monoclinic Hf₂Al₆Si (space group C2/m) by r2SCAN → energy above hull 99 meV/atom, cohesive energy 4.62 eV/atom, states at Fermi level 0.41 per eV per atom, unenhanced Sommerfeld coefficient 8.64 mJ/(mol K²), density 5.98 g/cm³, formation energy with spin-orbit coupling -0.291 eV/atom
tetragonal zirconium monotelluride (ZrTe) (space group P4/nmm) by r2SCAN+rVV10 → energy above hull 54 meV/atom, cohesive energy 5.26 eV/atom, states at Fermi level 0.37 per eV per atom, unenhanced Sommerfeld coefficient 1.76 mJ/(mol K²), density 7.19 g/cm³, formation energy with spin-orbit coupling -1.014 eV/atom
CaAu9Bi2 (space group P63/mmc) by r2SCAN → energy above hull 34 meV/atom, cohesive energy 3.32 eV/atom, states at Fermi level 0.31 per eV per atom, unenhanced Sommerfeld coefficient 8.9 mJ/(mol K²), density 14.61 g/cm³, formation energy with spin-orbit coupling -0.183 eV/atom
monoclinic MgZrZn₁₁ (space group C2/m) by r2SCAN → energy above hull 58 meV/atom, cohesive energy 1.94 eV/atom, states at Fermi level 0.25 per eV per atom, unenhanced Sommerfeld coefficient 7.5 mJ/(mol K²), density 7.07 g/cm³
tetragonal Sm₄Co₃Ga₁₆ (space group P4/mmm) by r2SCAN → energy above hull 0.0 meV/atom, states at Fermi level 0.17 per eV per atom, unenhanced Sommerfeld coefficient 9.0 mJ/(mol K²), density 7.78 g/cm³
rhombohedral AgSn₃Se₆ (space group R3) by r2SCAN+rVV10 → energy above hull 94 meV/atom, cohesive energy 3.29 eV/atom, states at Fermi level 0.56 per eV per atom, unenhanced Sommerfeld coefficient 13.1 mJ/(mol K²), density 6.04 g/cm³, formation energy with spin-orbit coupling -0.310 eV/atom
rhombohedral SrPd₁₂P₆ (space group R3̄m) by r2SCAN → energy above hull 73 meV/atom, cohesive energy 4.30 eV/atom, states at Fermi level 0.58 per eV per atom, unenhanced Sommerfeld coefficient 25.8 mJ/(mol K²), density 8.31 g/cm³
Y3Mg4Pt4 (space group Immm) by r2SCAN → energy above hull 39 meV/atom, cohesive energy 4.77 eV/atom, states at Fermi level 0.46 per eV per atom, unenhanced Sommerfeld coefficient 12.1 mJ/(mol K²), density 8.32 g/cm³, formation energy with spin-orbit coupling -0.939 eV/atom
monoclinic Pd₈AgAs₂ (space group C2/m) by r2SCAN → energy above hull 38 meV/atom, cohesive energy 4.02 eV/atom, states at Fermi level 0.41 per eV per atom, unenhanced Sommerfeld coefficient 10.6 mJ/(mol K²), density 10.49 g/cm³
orthorhombic ScRh₄Si₂ (space group Pnma) by r2SCAN → energy above hull 0.0 meV/atom, cohesive energy 6.05 eV/atom, states at Fermi level 0.39 per eV per atom, unenhanced Sommerfeld coefficient 6.44 mJ/(mol K²), density 8.66 g/cm³
tetragonal Ti₄RhGa₃ (space group P4/mmm) by r2SCAN → energy above hull 122 meV/atom, cohesive energy 4.59 eV/atom, states at Fermi level 0.82 per eV per atom, unenhanced Sommerfeld coefficient 15.36 mJ/(mol K²), density 6.77 g/cm³
hexagonal ScRuAs (space group P6̄2m) by r2SCAN → energy above hull 0.0 meV/atom, cohesive energy 5.46 eV/atom, states at Fermi level 0.31 per eV per atom, unenhanced Sommerfeld coefficient 2.22 mJ/(mol K²), density 7.57 g/cm³
hexagonal Zr₃NiIr₂Ga₃ (space group P6̄2m) by r2SCAN → energy above hull 0.0 meV/atom, cohesive energy 5.81 eV/atom, states at Fermi level 0.37 per eV per atom, unenhanced Sommerfeld coefficient 7.83 mJ/(mol K²), density 10.3 g/cm³, formation energy with spin-orbit coupling -0.865 eV/atom
monoclinic Au₄ZnSn (space group P2/m) by r2SCAN → energy above hull 75 meV/atom, cohesive energy 3.14 eV/atom, states at Fermi level 0.28 per eV per atom, unenhanced Sommerfeld coefficient 3.96 mJ/(mol K²), density 14.64 g/cm³, formation energy with spin-orbit coupling -0.065 eV/atom
orthorhombic Sr₃Pd₄Ge₄ (space group Immm) by r2SCAN → energy above hull 0.0 meV/atom, cohesive energy 4.16 eV/atom, states at Fermi level 0.44 per eV per atom, unenhanced Sommerfeld coefficient 11.3 mJ/(mol K²), density 6.71 g/cm³
Ba3RhIn (space group C2/m) by r2SCAN → energy above hull 39 meV/atom, cohesive energy 3.13 eV/atom, states at Fermi level 0.49 per eV per atom, unenhanced Sommerfeld coefficient 5.80 mJ/(mol K²), density 5.31 g/cm³